DFT results

formula  system  functional  remark  result
antiperovskite Co₄N  biaxially strained by -1.5% in the (111) plane  r2SCAN  without LO-TO splitting  top zone-centre optical mode 692 cm-1
Cr(110)–Ca-ended CaTiO₃(010) interface  -  r2SCAN+rVV10 with HSE06 band edges  -  electron barrier height 0.0936 eV